PBEsol run on Si: the Si(001) surface with 3 P and 3 H added, and 2 Si removed, structure 47ea45 finished: E_rel (start = 0) = -0.75 eV
PBEsol run on InSe: monolayer InSe with 2 O and 1 H added, and 1 In and 1 Se removed, structure ebeb1c finished: E_rel (start = 0) = -0.30 eV
PBEsol run on MoS2: monolayer MoS2 with 2 Mo and 1 Pd added, structure 7babbd finished: E_rel (start = 0) = 2.32 eV
r2SCAN run on Ru: the Ru(0001) surface with 1 C and 3 O added, structure 670a8a finished: E_rel (start = 0) = -0.52 eV
PBEsol run on HfO2: polar orthorhombic HfO2 with 1 Al added, and 1 Hf and 2 O removed, in charge state +1, structure 73240c finished: E_rel (start = 0) = 0.05 eV
PBEsol run on AlN: AlN with 1 Ge, 1 O and 1 H added, and 1 Al and 2 N removed, structure 21cdae finished: E_rel (start = 0) = -2.68 eV
PBEsol run on GaAs: GaAs with 2 N and 1 O added, and 1 As removed, in charge state +1, structure a64d6b finished: E_rel (start = 0) = -0.37 eV
r2SCAN run on SiC: 4H-SiC with 4 C added and 1 Si removed, in charge state −2, structure 3da241 finished: E_rel (start = 0) = 0.15 eV
PBEsol run on SiO2: α-quartz with 1 Ge and 3 O added, and 1 Si removed, structure 209280 finished: E_rel (start = 0) = -2.26 eV
PBEsol run on TiN: the TiN(001) surface with 1 N, 1 O and 2 H added, structure 8fda52 finished: E_rel (start = 0) = -0.43 eV
PBEsol run on Cu: the Cu(111) surface with 2 C and 2 O added, and 1 Cu removed, structure d2c267 finished: E_rel (start = 0) = -0.29 eV
r2SCAN run on Al2O3: α-Al2O3 with 1 C and 2 H added, structure 779b5d finished: E_rel (start = 0) = -1.02 eV
PBEsol run on GaN: GaN with 1 C added and 2 N removed, in charge state −1, structure 6dc5cc finished: E_rel (start = 0) = -4.31 eV
PBEsol run on Ge: the Ge(001) surface with 3 O and 1 P added, structure 2a28c8 finished: E_rel (start = 0) = -0.62 eV
PBEsol run on InP: InP with 1 Si and 2 H added, and 2 In removed, structure ebbe8b finished: E_rel (start = 0) = -1.47 eV
PBEsol run on ZrO2: monoclinic ZrO2 with 1 Nb added, and 1 O and 1 Zr removed, in charge state +1, structure 58686c finished: E_rel (start = 0) = -0.13 eV